Computed values

Crystal; Symmetry; Case; lab value; Theory; Remark; Result
AlB2-type erbium disilicide; -; -; -; MACE-MPA-0 (a learned potential that was trained on PBE), at its own relaxed structure and not DFT's; -; mean atomic volume 18.8 A^3/atom
orthorhombic F3 Fe1 Tl1; #65; -; -; r2SCAN+U; elastically unstable; "C44 28.7 GPa; C55 21.6 GPa; C66 -1.7 GPa"
triclinic Bi3 O7 Ta1; #2; -; -; r2SCAN shifted to the HSE06 gap + SOC; -; "absorption threshold for vertical transitions at α = 1 μm⁻¹ 3.54 eV; calculated onset–gap separation (E_onset − E_gap) 0.17 eV; absorption threshold for vertical transitions at α = 10 μm⁻¹ 3.92 eV; direct absorption coefficient at 589 nm 0.00 per μm; maximum theoretical PV efficiency for a 0.5-micrometer-thick absorber (direct absorption only) 1.2 %"
Sr3Pd2Zn9; Immm; -; -; r²SCAN; -; "plasma energy 4.35 eV; Fermi velocity vF (rms) 5.59 ×10⁵ m/s; bulk resistivity × electron mean free path 15.7 ×10⁻¹⁶ Ω m²; lowest plasma frequency ωp 3.64 eV; maximum Drude plasma frequency 5.14 eV; best-axis ρλ 11.2 ×10⁻¹⁶ Ω m²"
tetragonal ordered Ta0.5Nb0.5Mo; #123; -; -; SevenNet-l3i5 (machine-learned potential); -; "c44 47.98 GPa; Poisson's ratio νH in the Hill approximation 0.400; longitudinal sound velocity vl (polycrystalline) 5.056 km/s; polycrystalline shear wave velocity 2.062 km/s; Debye temperature derived from elastic moduli 270.3 K"
tetragonal In1 Sr5 Zn2; #140; -; -; r²SCAN; -; "maximum ρλ over the transport axes 85.0 ×10⁻¹⁶ Ω m²; spin polarisation of the current 20 %"
NiV9O15; P-1; -; -; r2SCAN+U; -; electronic density of states at the Fermi level N(EF) 0.21 per eV per atom
BaCrO4; Pnma; -; density 4.5 g/cm³ (288 K, printed as specific gravity); r²SCAN; -; "energy above the convex hull 0.0 meV per atom; cohesive energy 5.40 eV/atom; ρ_calc 4.55 g cm⁻³"
rhombohedral Ca3 N8 W1 Zr3; #166; -; -; r²SCAN; -; "Zr quadrupolar coupling constant CQ (absolute value) 20.5 MHz; max. NQR freq. (Zr) 5.77 MHz; EFG tensor eigenvalue Vzz for W 3.23 ×10²¹ V/m²; (Vxx − Vyy)/Vzz at the W site 0.00"
monoclinic Li4 O3; #12; -; -; r²SCAN; -; mean atomic volume 8.3 A^3/atom
orthorhombic silicon phosphide; #36; at 300 K; -; r2SCAN+rVV10; -; "lattice contribution to the thermal conductivity 42 W m-1 K-1; isotopically pure lattice thermal conductivity 43 W m-1 K-1; κph with boundary scattering for 100 nm grains 14 W m-1 K-1; lattice thermal diffusivity 26 mm²/s; CV/V 1.60 MJ/(m³ K); heat-capacity-weighted anharmonic linewidth-to-frequency ratio in percent 0.36"
tetragonal CsAuI3 perovskite; I4/mmm; holes; -; r2SCAN + SOC; The undoped crystal's own electrons and holes change the coefficient by 10 μV/K or more up to 10¹⁹ per cm³ at 600 K and up to 10¹⁹ at 900 K, and the second set's often at heavier doping and lower temperature too. Those values, of which some even have their sign reversed, hang on the gap, and on giving electrons and holes the same relaxation time. r2SCAN usually makes a gap too narrow. HSE06 gives these bands a gap of 0.73 eV; "maximum power factor per unit relaxation time (PF/τ) at room temperature 18 ×10¹⁰ W/(m K² s); maximum power factor per unit relaxation time (PF/τ) at 600 K 33 ×10¹⁰ W/(m K² s); maximum power factor per unit relaxation time (PF/τ) at 900 K 42 ×10¹⁰ W/(m K² s)"
monoclinic Co1 La4 Sb1; #11; -; -; r²SCAN; -; maximum local spin magnetic moment μ_spin within a sphere 0.11 μB
tetragonal Au2 Bi1 Dy5; #140; -; -; r²SCAN; -; "spectral width of the hyperbolic regime 0.00 eV; ⟨ε2^inter⟩ (800–2500 nm) 34"
orthorhombic Ag1 Gd1 S1 Se2 Sr1; #63; -; -; r2SCAN+rVV10 shifted to the HSE06 gap; -; "real part of the refractive index for E ∥ a at 589 nm 2.81; refractive index n along [010] at λ = 589 nm 2.77; refractive index along the c axis at 589 nm 2.74"
cubic Cl4 Li2 Mg1; #227; -; -; r²SCAN; -; magnetic moment 0.00 Bohr magnetons per atom
Ba4Se3S; R-3m; -; -; r2SCAN+rVV10; -; VB1–VB2 splitting 0.00 eV
Ga2TeS2; Cc; -; -; r2SCAN + SOC; -; r2SCAN gap with SOC 0.92 eV
orthorhombic Ba3 O1 Sn1; #74; -; -; r2SCAN+rVV10; "has imaginary modes; without LO-TO splitting"; highest-frequency Γ mode without LO–TO splitting 300 1/cm
cubic I1 K3 O1; #221; potassium interstitial, in the growth that favours it most; -; r2SCAN+rVV10 with HSE06 band edges; -; charge-state 0 formation energy (EF at the VB maximum) 2.09 eV
HoCo2Ge2; I4/mmm; -; -; GGA-PBEsol; -; formation energy from the elements -0.67 eV/atom
Ti4GaAl5; P4/m; -; -; r²SCAN; -; ⟨ε2^inter⟩ (800–2500 nm) 36
Ba2WInO6; Fm-3m; on the lattice of Ba2WAlO6; -; optPBE-vdW; -; "mean density of states in a window of roughly ±0.2 eV centred on EF 0.741 states/eV per atom; GH 102.6 GPa; Hill-averaged Young's modulus 271.6 GPa; c11 440.2 GPa; c12 166.0 GPa; c44 84.36 GPa"
monoclinic Au2 In4 Yb1; #11; -; -; r²SCAN; -; "5d-projected local density of states at the Fermi level per eV per ytterbium atom 0.31; 4f-projected local density of states at the Fermi level per eV per ytterbium atom 0.86; 5d-projected local density of states at the Fermi level per eV per gold atom 0.059; 5s-projected local density of states at the Fermi level per eV per indium atom 0.074; 5p-projected local density of states at the Fermi level per eV per indium atom 0.25"
tetragonal Cr1 Ni2 Rh5; #139; -; -; r2SCAN + SOC; -; "μ_orb of Cr (spins ∥ c) 0.010 μB; μ_orb of Ni (spins ∥ c) 0.071 μB; m_orb(Ni) for M ∥ a 0.053 μB"
monoclinic As4 Ba2 Pa1 Sc1; #10; -; -; r2SCAN + SOC; -; r2SCAN gap with SOC 0.23 eV
amorphous La–Zr–O (32.1 at.% La, 6.6 at.% Zr and 61.3 at.% O); -; -; -; r2SCAN+rVV10; "a learned potential made the glass; this method failed its lab check; its conductivities tend to be low"; Allen-Feldman thermal conductivity at 600 K 0.842 W m-1 K-1
monoclinic Bi7 Co1 Sc1; #12; -; -; r2SCAN+rVV10; the magnetic order is undecided; "maximum magnetic moment on an individual atom 1.50 μB; μ0M 0.05 T; absolute spin polarisation at the Fermi level 12 %; energy gain of the FM state over the most stable alternative spin configuration 0.0 meV per magnetic atom"
(100)-oriented tetragonal Pt4 Ru5 surface; #139; 8.1 Å film; -; r2SCAN+SOC; doubtful: it includes the strain energy of another functional's geometry; surface energy 2.76 J m-2
tetragonal Al4 Ca1 Ta2; #139; -; -; r²SCAN; -; "plasma energy 4.03 eV; Fermi velocity vF (rms) 4.68 ×10⁵ m/s; bulk resistivity × electron mean free path 15.7 ×10⁻¹⁶ Ω m²; lowest plasma frequency ωp 3.59 eV; maximum Drude plasma frequency 4.80 eV; best-axis ρλ 11.1 ×10⁻¹⁶ Ω m²"
Rb2CaCd2S4; C2/m; -; -; r2SCAN+rVV10; -; "Ca quadrupolar coupling constant CQ (absolute value) 3.96 MHz; max. NQR freq. (Ca) 0.843 MHz; EFG tensor eigenvalue Vzz for Cd -7.69 ×10²¹ V/m²; (Vxx − Vyy)/Vzz at the Cd site 0.71"
YVSe4; P-1; -; -; r2SCAN+rVV10; -; mass-specific isochoric heat capacity at 298 K 0.306 J g⁻¹ K⁻¹